Computed values

* rock-salt SrS in Fm-3m: DFT (PBE) volume of the conventional unit cell (8 atoms) 223.0 Å³, volume per atom 27.87 Å³
* LaCuSe2 in R-3m: MACE-MPA-0 (machine-learned potential) volume of the conventional unit cell (hexagonal axes, Z = 3) 412.7 Å³